First-principles data

When HfCo6Ge6 in P6/mmm is calculated with r2SCAN meta-GGA, the unit-cell volume (Z = 1) is 166.8 Å³.

We ran MACE-MPA-0 (machine-learned potential) on PtPdCo2Si4 in Pm and found that its unit cell volume (8 atoms) is 106.3 Å³ and its volume per atom is 13.29 Å³.

We ran r2SCAN meta-GGA on Al5P3Sb2 in I-4m2 and found that its unit cell volume (20 atoms) is 475.5 Å³.

When litharge (PbO) is calculated with DFT-LDA, the volume of the conventional unit cell (4 atoms) is 77.65 Å³.

We ran r²SCAN+U on Cu2ZrRuO6 in Ibca, no. 73 and found that its unit cell volume is 908.0 Å³ and its number of formula units Z is 8.

When MgSnN2 in P3m1 is calculated with revPBE, the cell volume (4 atoms) is 60.33 Å³ and the volume per atom is 15.08 Å³.

When TiO2 in P63/mmc is calculated with DFT-LDA, the volume of the conventional unit cell (Z = 4) is 283.1 Å³ and the volume per atom is 23.59 Å³.

When CsLaS2 in R3m, no. 160 is calculated with r2SCAN meta-GGA, the unit cell volume (hexagonal axes) is 395.6 Å³ and the number of atoms in the cell is 12.

When BaBrCl in F-43m, no. 216 is calculated with r²SCAN+rVV10, the unit cell volume (12 atoms) is 419.5 Å³.

We ran r²SCAN+D3(BJ)-ATM on Zr6WPd in I4/mmm, no. 139 and found that its unit cell volume (16 atoms) is 329.6 Å³.

We ran WC on GaSi2 in P-3m1 and found that its volume of the unit cell is 47.98 Å³, its number of atoms in the cell is 3 and its volume per atom is 15.99 Å³.

We ran r²SCAN+rVV10 on C8H6O2 in P21/c and found that its cell volume V is 311.3 Å³, its number of formula units Z is 2 and its volume per atom is 9.729 Å³.

When Hf2ZrC3 in C2/m, no. 12 is calculated with PET-OMat-S (machine-learned potential), the cell volume is 304.9 Å³ and the number of formula units Z is 4.

We ran r2SCAN meta-GGA on Ta3W2Mo in Cmmm, no. 65 and found that its cell volume V (24 atoms) is 403.0 Å³.

When NbRu2 in P-6m2, no. 187 is calculated with vdW-DF3-opt2, the cell volume V is 89.34 Å³ and the number of formula units Z is 2.

When AgGaSi2As4 in I-4, no. 82 is calculated with r2SCAN meta-GGA, the unit cell volume (Z = 2) is 357.1 Å³.

When Ca3AsP in Pnma, no. 62 is calculated with r2SCAN meta-GGA, the unit cell volume (20 atoms) is 521.0 Å³.

We ran DFT (PBEsol) on Cs3BP2 in C2/c, no. 15 and found that its unit cell volume is 846.8 Å³ and its number of atoms in the cell is 24.

We ran DFT (PBEsol) on Sr2Zr11CdAl2Bi2 in I4/mmm, no. 139 and found that its unit cell volume is 846.7 Å³ and its number of atoms in the cell is 36.

When Ag3PSe4 in I-4, no. 82 is calculated with vdW-DF-cx, the volume of the conventional unit cell is 339.5 Å³ and the number of formula units Z is 2.

When Pt9In2Sn in P4/mmm is calculated with r2SCAN meta-GGA, the unit cell volume (Z = 1) is 194.4 Å³.

We ran vdW-DF3-opt2 on Rb2Cu2TiS4 in P42/mcm, no. 132 and found that its unit-cell volume is 405.0 Å³ and its number of atoms in the cell is 18.

We ran DFT (PBE) on TiPS in Immm and found that its cell volume (Z = 4) is 185.5 Å³.

We ran vdW-DF-cx on AuInMn3O8 in Cm, no. 8 and found that its conventional cell volume (Z = 2) is 290.7 Å³ and its volume per atom is 11.18 Å³.

We ran r²SCAN+D3 on YAu3 in Pmmn, no. 59 and found that its unit cell volume is 155.5 Å³, its number of formula units Z is 2 and its volume per atom is 19.44 Å³.

We ran r²SCAN+rVV10 on double perovskite Cs2AgGaBr6 in Fm-3m and found that its unit cell volume is 1235 Å³ and its number of formula units Z is 4.

We ran r2SCAN meta-GGA on Sc2AgZn3 in Fmmm, no. 69 and found that its volume of the conventional unit cell is 845.3 Å³ and its number of atoms in the cell is 48.

We ran r2SCAN meta-GGA on Sc6MnTeSe in P-62m and found that its unit cell volume (Z = 2) is 385.5 Å³ and its volume per atom is 21.42 Å³.

When V4ZrC4 in I4/m, no. 87 is calculated with DFT (PBEsol), the cell volume is 189.0 Å³, the number of formula units Z is 2 and the volume per atom is 10.50 Å³.

When Rb3SiH7 in P4/mbm is calculated with r2SCAN meta-GGA, the unit-cell volume (22 atoms) is 348.5 Å³ and the volume per atom is 15.84 Å³.

When HfTiMo2Si4 in Pmm2, no. 25 is calculated with DFT (PBEsol), the volume of the conventional unit cell is 121.1 Å³ and the number of formula units Z is 1.

We ran DFT (PBEsol) on C54 TiGe2 in Fddd and found that its conventional cell volume (Z = 8) is 371.8 Å³ and its volume per atom is 15.49 Å³.